First-principles data

GGA-PBEsol gives BaAsF in Cmcm, orthorhombic a cell volume V (12 atoms) of 277.8 Å³.
vdW-DF3-opt1 predicts that krypton in R-3m, rhombohedral has a cell volume V (hexagonal axes) of 380.4 Å³ and a number of atoms in the cell of 9.
r²SCAN gives Zn<sub>9</sub>Pt<sub>16</sub>Mg<sub>24</sub> in R3m, rhombohedral a cell volume V (hexagonal axes) of 2508 Å³ and a number of atoms in the cell of 147.
vdW-DF3-opt2 gives corundum-type Mg4Ta2O9 in P-3c1 a cell volume V of 326.1 Å³ and a number of atoms in the cell of 30.
r²SCAN predicts that calcium ruthenium trioxide in R-3c, rhombohedral has a cell volume V (hexagonal axes, Z = 6) of 342.6 Å³ and a volume per atom of 11.42 Å³.
vdW-DF-cx gives InHSe2 in Cmc21 a cell volume V (16 atoms) of 361.8 Å³.
r2SCAN+rVV10 gives LiZnBr3 in P21/m a cell volume V (10 atoms) of 266.6 Å³.
GGA-PBEsol gives Be<sub>4</sub>S<sub>3</sub>O in P-43m, cubic a cell volume V (Z = 1) of 96.41 Å³.
r²SCAN predicts that W<sub>2</sub>Si<sub>3</sub>Ge in Amm2, orthorhombic has a cell volume V of 166.0 Å³ and a number of formula units Z of 2.
r²SCAN gives CuNaPS<sub>4</sub> in I4/mcm, tetragonal a cell volume V of 652.7 Å³ and a number of atoms in the cell of 28.
optB88-vdW predicts that double perovskite Ba2CdWO6 in Fm-3m has a cell volume V (Z = 4) of 600.2 Å³ and a volume per atom of 15.00 Å³.
GGA-PBE predicts that AlTc<sub>2</sub>Si in Fm-3m, cubic has a cell volume V (16 atoms) of 216.0 Å³.